compound  symmetry  system  functional  binding energy EB (E_VBM = 0) [eV]
orthorhombic SrGd2O4  Pnma, no. 62  O 1s photoelectron line  HSE06  526.01